Simulation summary

1. Ge2 Mn2 Nb1 Zr1 [P4mm, no. 99]: PBEsol volume of the unit cell (Z = 1) 90.82 Å³, volume per atom 15.14 Å³
2. Ag2AuIn5Bi [P3m1]: r²SCAN unit cell volume 224.4 Å³, number of formula units Z 1